With GGA-PBEsol, we obtain for Ag2S3 in Immm, #71 a conventional cell volume (10 atoms) of 185.2 Å³.

With HSE06+D3(BJ), we obtain for AsBiSe3 in R3m, #160 a conventional cell volume (hexagonal axes, 15 atoms) of 364.0 Å³.

With PET-OMat-S (machine-learned potential), we obtain for Mn3ZnF8 in P-42m a conventional cell volume (Z = 1) of 145.7 Å³.

With r²SCAN, we obtain for Cd3SeTe2 in C222, #21 a conventional cell volume of 353.8 Å³, a number of atoms in the cell of 12 and a volume per atom of 29.48 Å³.

With GGA-PBEsol, we obtain for Ni5Pt3 in P3m1, #156 a conventional cell volume of 296.9 Å³, a number of atoms in the cell of 24 and a volume per atom of 12.37 Å³.

With PET-OMat-S (machine-learned potential), we obtain for Ge3Si2Sn in Cmc21, #36 a conventional cell volume of 581.2 Å³ and a number of atoms in the cell of 24.

Calculations on LaMnO6Ru in P312, #149 with r²SCAN yield a conventional cell volume of 115.3 Å³ and a number of atoms in the cell of 9.

With r²SCAN, we obtain for Mg4PdZn2 in R-3m, #166 a conventional cell volume (hexagonal axes, Z = 3) of 387.8 Å³.

With SevenNet-l3i5 (machine-learned potential), we obtain for Na2NbO6Ta in Pmm2, #25 a conventional cell volume of 128.5 Å³ and a number of atoms in the cell of 10.

With r²SCAN, we obtain for Ag3GeS4 in Pmn21, #31 a conventional cell volume (16 atoms) of 357.1 Å³.

Calculations on PbPO2Br in I4mm with PET-OMAD-S (machine-learned potential) yield a conventional cell volume of 170.1 Å³ and a number of formula units Z of 2.

With HSE, we obtain for Ba4SeS2Te in Pmmm a conventional cell volume of 293.3 Å³ and a number of formula units Z of 1.

With optB86b-vdW, we obtain for CsIO3 in R3m a conventional cell volume (hexagonal axes) of 298.8 Å³ and a number of formula units Z of 3.

Calculations on CsHgLiTe2 in I-4m2, #119 with GGA-PBEsol yield a conventional cell volume (Z = 2) of 325.8 Å³.

With vdW-DF-cx, we obtain for BaF6NaRb2 in Fm-3m, #225 a conventional cell volume of 832.5 Å³ and a number of atoms in the cell of 40.

Calculations on α-zirconium oxyphosphate with r²SCAN yield a conventional cell volume of 692.6 Å³ and a number of atoms in the cell of 52.